Simulation summary

formula	symmetry	functional	result
V3Cr2C2N3	R3m	MACE-MPA-0 (machine-learned potential)	volume of the conventional unit cell (hexagonal axes, Z = 3) 257.9 Å³
La2Mg5Si3	P4mm	PBEsol	unit cell volume (10 atoms) 222.5 Å³; volume per atom 22.25 Å³
Li2PdH4	I4/mmm	LDA	cell volume V 121.7 Å³; number of formula units Z 2
InAl4BN6	Cm	PBEsol	unit cell volume (Z = 2) 249.8 Å³
L10 FePt	P4/mmm	r2SCAN	unit cell volume 27.82 Å³; number of atoms in the cell 2; volume per atom 13.91 Å³
Ba3CaTe2Se2	Imm2	PBEsol	unit-cell volume 1152 Å³; number of formula units Z 4
TiSiOF6	R3c	r²SCAN+rVV10	volume of the conventional unit cell (hexagonal axes) 2296 Å³; number of atoms in the cell 162
CdAlSbS	R3m	r²SCAN+rVV10	unit cell volume (hexagonal axes) 324.0 Å³; number of formula units Z 3
K2FeF5	Pnma	r²SCAN+U	cell volume V 477.8 Å³; number of formula units Z 4
WNb2VC4	Pmm2	r2SCAN	cell volume (Z = 1) 85.85 Å³
Hf3ZrC2N2	Cmmm	r2SCAN	cell volume V 194.5 Å³; number of formula units Z 2
Hf2ZrO6	Immm	PBE	conventional cell volume 199.1 Å³; number of formula units Z 2